First-principles data

crystal & symmetry & method & remark & result \\
\hline
Hg2Pb4Se4TeS & Cm & r2SCAN meta-GGA & - & unit cell volume 821.0 Å³; number of atoms in the cell 24; volume per atom 34.21 Å³ \\
Cu2Zr2GeSiAs2 & P-4m2 & r2SCAN meta-GGA & - & cell volume V 131.2 Å³; number of formula units Z 1 \\
AuBi & P63/mmc & HSE06 hybrid DFT & - & cell volume 102.2 Å³; number of atoms in the cell 4 \\
Ga3AlN4 & Pm & RPBE & - & unit cell volume 94.16 Å³; number of formula units Z 1; volume per atom 11.77 Å³ \\
HgCd5O6 & C2/m & optB88-vdW & - & unit cell volume (24 atoms) 323.1 Å³ \\
In3Ir2 & P-3m1 & r²SCAN+SOC & - & cell volume (5 atoms) 97.25 Å³ \\
Cu5Fe3 & P2/m & MACE-MPA-0 (machine-learned potential) & - & volume of the unit cell (Z = 1) 96.50 Å³; volume per atom 12.06 Å³ \\
Pb2SiO4 (lead orthosilicate) & Pnma & r2SCAN meta-GGA & - & cell volume V (28 atoms) 430.9 Å³; volume per atom 15.39 Å³ \\
FePd (iron palladium) & P63/mmc & MEAM (force field) & - & conventional cell volume (4 atoms) 54.63 Å³ \\
Sn (tin) & I4/mmm & SevenNet-0 (machine-learned potential) & - & volume of the unit cell (8 atoms) 309.2 Å³ \\
Ag2Zn2InGaS6 & P1 & PET-OMAD-S (machine-learned potential) & - & volume of the unit cell 255.3 Å³; number of formula units Z 1 \\
Al2SiS & I-42d & DFT-LDA & - & unit cell volume (16 atoms) 338.3 Å³ \\
Ni4As3Bi & Pmm2 & DFT (PBE) & - & unit-cell volume (8 atoms) 127.5 Å³ \\
CuCoRhTa & F-43m & MACE-MPA-0 (machine-learned potential) & - & cell volume V 218.6 Å³; number of formula units Z 4 \\
L12 Rh3Hf & - & DFT (PBE) & - & unit cell volume (4 atoms) 61.44 Å³; volume per atom 15.36 Å³ \\
HfGeSi4N8 & Pm & SevenNet-l3i5 (machine-learned potential) & - & cell volume V 167.7 Å³; number of atoms in the cell 14; volume per atom 11.98 Å³ \\
Co3Ni2Rh & P4/mmm & HSE06 hybrid DFT & doubtful: it relaxed to a cell whose proportions differ from the given one's by over 8% & unit cell volume 72.02 Å³; number of formula units Z 1; volume per atom 12.00 Å³ \\
ordered Hf0.2Zr0.8 & I4/m & r²SCAN+SOC & - & unit-cell volume 231.4 Å³; number of atoms in the cell 10 \\
Sn3Zn5Se7Te & Pm & rev-vdW-DF2 & - & cell volume V 442.3 Å³; number of formula units Z 1 \\
Ti2PbBaO6 & P4mm & DFT (PBE) & doubtful: it relaxed to a cell whose proportions differ from the given one's by over 8% & volume of the conventional unit cell (10 atoms) 140.1 Å³; volume per atom 14.01 Å³ \\
ordered Ta0.75Nb0.25Au2 & Immm & HSE12s & - & volume of the unit cell 409.6 Å³; number of atoms in the cell 24 \\
Sn4Ni4Ca3 & Immm & r2SCAN meta-GGA & - & unit cell volume 443.3 Å³; number of formula units Z 2; volume per atom 20.15 Å³ \\
Al3MgSiP5 & C222 & r²SCAN+rVV10 & - & cell volume V 821.2 Å³; number of atoms in the cell 40 \\
CrCo2Ge & Fm-3m & DFT (PBEsol) & - & unit-cell volume (16 atoms) 181.3 Å³; volume per atom 11.33 Å³ \\